DFT results

## (110) Ca3Al2As4 surface (C2/c), top layer Ca, then As
r²SCAN results
mean in-plane tensile surface stress: 0.3 N/m

## (001) BaAg surface (Pnma), top layer Ba, then Ag
r²SCAN results
mean in-plane tensile surface stress: 0.2 N/m

## (001) Ta6Mo5Mn surface (Immm), top layer Ta2Mo2, then Ta2MoMn
r²SCAN results
mean in-plane tensile surface stress: 3.9 N/m

## (001) NiRu2Ga3 surface (Cmmm), top layer half a plane of Ga, then NiRu2
r²SCAN results
mean in-plane tensile surface stress: 1.3 N/m

## CsLa2CuSe4 (Cmcm), (130) surface, ending in half a plane of Cu over Cs
r2SCAN+rVV10 results
mean in-plane tensile surface stress: 0.6 N/m

## (110) YCrO4F surface (C2/m), top layer F, then O
r²SCAN results
mean in-plane tensile surface stress: 0.2 N/m

## (10-11) delafossite CoPtO2 surface, top layer half a plane of Co, then O
r2SCAN+U results
mean in-plane tensile surface stress: 0.6 N/m

## (111) rock-salt LuSe surface (Fm-3m), top layer half a plane of Se, then Lu
r²SCAN results
mean in-plane tensile surface stress: 1.8 N/m

## (11-1) monoclinic AgSCN surface, top layer S, then AgC
r²SCAN results
mean in-plane tensile surface stress: 0.0 N/m

## (11-20) ordered Cd0.8Zn0.2Te surface (R3m), top layer Cd4ZnTe5, then Cd4ZnTe5
r2SCAN+rVV10 results
mean in-plane tensile surface stress: 0.4 N/m

## YZnPO (R-3m), (10-14) surface, ending in ZnO over P
r²SCAN results
mean in-plane tensile surface stress: 0.8 N/m

## (01-12) Ca3Ag2Al7 surface (R-3m), top layer AgAl2, then Ca
r²SCAN results
mean in-plane tensile surface stress: 1.2 N/m

## (201) YGa6 surface (P4/nbm), top layer half a plane of Ga, then half a plane of Ga and Ga
r²SCAN results
mean in-plane tensile surface stress: 0.9 N/m

## (011) Fe5CoAl6 surface (P2/m), top layer half a plane of Co, then Al
r²SCAN results
mean in-plane tensile surface stress: 0.9 N/m

## (010) La2YRhAl3Si2 surface (Amm2), top layer La, then Si
r²SCAN results
mean in-plane tensile surface stress: 1.1 N/m

## CrNbN (P4/nmm), (110) surface, ending in CrNbN over CrNbN
r²SCAN results
mean in-plane tensile surface stress: 2.0 N/m